Calculated properties

Formula	Symmetry	Functional	Remark	Result
Sr8Cu7CdF32	Immm	r2SCAN+U	-	unit cell volume (96 atoms) 1373 Å³
Sr3LaIn2	Pmc21	r2SCAN meta-GGA	-	unit cell volume 447.7 Å³; number of formula units Z 2
Li3TaTe4	P-43m	HSE06 hybrid DFT	-	unit cell volume 293.9 Å³; number of formula units Z 1; volume per atom 36.74 Å³
Pb2Ge3C	Cm	vdW-DF3-opt2	-	unit cell volume 288.9 Å³; number of formula units Z 2; volume per atom 24.07 Å³
KPtO6I	P312	r2SCAN meta-GGA	-	unit cell volume 140.1 Å³; number of formula units Z 1
CuZr	Cmcm	EAM (force field)	doubtful: it relaxed to a cell whose proportions differ from the given one's by over 8%	unit cell volume (8 atoms) 145.5 Å³
Cs3CeF6	Fm-3m	DFT (PBE)	-	unit cell volume 1094 Å³; number of formula units Z 4; volume per atom 27.35 Å³
Fe3O2F4	C2	r2SCAN+U	-	unit cell volume (Z = 4) 408.6 Å³
RbAgSiP2	Cccm	r2SCAN meta-GGA	-	unit cell volume 520.6 Å³; number of formula units Z 4
RhRuF6	R-3	r2SCAN+rVV10	-	unit cell volume (hexagonal axes, 24 atoms) 280.3 Å³
Cd2ZnSeSTe	Imm2	HSE06 hybrid DFT	-	unit cell volume 331.1 Å³; number of atoms in the cell 12
ZnCdSe2	R3m	DFT (PBEsol)	-	unit cell volume (hexagonal axes) 302.8 Å³; number of formula units Z 3
AgIn3Bi	P4/nmm	r2SCAN meta-GGA	-	unit cell volume (10 atoms) 271.3 Å³
TiNb2Si2	P4/mbm	r2SCAN+rVV10	-	unit cell volume 155.5 Å³; number of atoms in the cell 10
Be2HgZnS4	Cm	DFT (PBEsol)	-	unit cell volume 286.8 Å³; number of atoms in the cell 16
PbGe7	I-42m	GFN1-xTB (tight binding)	-	unit cell volume (16 atoms) 417.3 Å³; volume per atom 26.08 Å³